NaLiTa2Se6 [R32, rhombohedral] was studied in BLYP, where its conventional cell volume (hexagonal axes, 30 atoms) equals 742.7 Å³. Within r²SCAN, YAl2Si2 [P4/mmm] is found to have a conventional cell volume of 90.00 Å³ and a number of atoms in the cell of 5. FeNiCu2 [I-4m2] was studied in GGA-PBEsol, where its conventional cell volume equals 88.67 Å³ and its number of formula units Z equals 2. RuAg2O2F4 [C2/m, monoclinic] was studied in GGA-PBEsol, where its conventional cell volume (18 atoms) equals 280.5 Å³. ZrTaIr2 [P4/mmm, tetragonal] was studied in r²SCAN+SOC, where its conventional cell volume (4 atoms) equals 67.33 Å³. Within r²SCAN, SrZnSnSe4 [Ama2, orthorhombic] is found to have a conventional cell volume of 801.6 Å³ and a number of atoms in the cell of 28. magnesium cyanamide [R-3m, rhombohedral] was studied in r²SCAN, where its conventional cell volume (hexagonal axes, Z = 3) equals 129.6 Å³ and its volume per atom equals 10.80 Å³. Ga3PAs2 [Imm2] was studied in GGA-PBE, where its conventional cell volume (Z = 2) equals 272.6 Å³. Within PET-MAD-S 1.6 (machine-learned potential), Na2TcF6 [P-3m1, trigonal] is found to have a conventional cell volume of 110.2 Å³ and a number of atoms in the cell of 9. YSc3InN5 [Cm, monoclinic] was studied in PET-OMAD-S (machine-learned potential), where its conventional cell volume equals 241.1 Å³ and its number of formula units Z equals 2. Within DFT-LDA, bismuth(III) oxide [Fd-3m, cubic] is found to have a conventional cell volume of 1358 Å³ and a number of formula units Z of 16. Within GGA-PBEsol, wurtzite aluminum arsenide is found to have a conventional cell volume (4 atoms) of 91.66 Å³. Cs5I4Cl [Immm, orthorhombic] was studied in r²SCAN+rVV10, where its conventional cell volume equals 1065 Å³ and its number of formula units Z equals 2. Within DFT-LDA, niobium phosphide [I4_1md, tetragonal] is found to have a conventional cell volume of 122.5 Å³, a number of formula units Z of 4 and a volume per atom of 15.31 Å³. Within PBE+D3(BJ), 1T-TaS2 [P-3m1] is found to have a conventional cell volume of 55.65 Å³ and a number of formula units Z of 1. Zr2NiAl8 [P4/mmm, tetragonal] was studied in optPBE-vdW, where its conventional cell volume equals 185.2 Å³ and its number of atoms in the cell equals 11.